According to r2SCAN+D4, GaB3N4 (Imm2) has a cell volume V (16 atoms) of 167.2 Å³.

According to DFT (r2SCAN), orthorhombic RhTmSi₃ (No. 65) has a cell volume (Z = 4) of 345.0 Å³ and a volume per atom of 17.25 Å³.

According to r2SCAN+D3(BJ)-ATM, SrHgPCl (Pmm2) has a unit cell volume (Z = 1) of 108.6 Å³.

According to r2SCAN+D3(BJ)-ATM, tetragonal LaSi₂TaO₈ (No. 119) has a cell volume V of 281.8 Å³, a number of formula units Z of 2 and a volume per atom of 11.74 Å³.

According to AM05, ZrRuFeSi (F-43m) has a unit cell volume of 217.4 Å³, a number of atoms in the cell of 16 and a volume per atom of 13.59 Å³.

At the hybrid DFT (HSE06) level, orthorhombic Ag₃Ru₃W₂ (No. 38) shows a volume of the conventional unit cell (16 atoms) of 247.0 Å³ and a volume per atom of 15.44 Å³.

According to DFT (r2SCAN), NaLiTa2N4 (R-3m) has a conventional cell volume (hexagonal axes, 24 atoms) of 267.4 Å³ and a volume per atom of 11.14 Å³.

At the PET-OMAD-S (machine-learned potential) level, K3NbS4 (I-43m) shows a unit cell volume (Z = 2) of 450.8 Å³.

At the hybrid DFT (HSE06) level, trigonal Cu₉Au₂Ga (No. 164) shows a unit cell volume (Z = 1) of 158.6 Å³.

According to SevenNet-0 (machine-learned potential), monoclinic ZnHgMgTe₃ (No. 6) has a unit cell volume of 402.6 Å³ and a number of formula units Z of 2.

According to r2SCAN+rVV10, rhombohedral InTlSe₂ (No. 166) has a volume of the unit cell (hexagonal axes) of 320.2 Å³ and a number of formula units Z of 3.

According to PET-OMAD-S (machine-learned potential), ZrVMo (P3m1) has a unit-cell volume of 48.96 Å³, a number of atoms in the cell of 3 and a volume per atom of 16.32 Å³.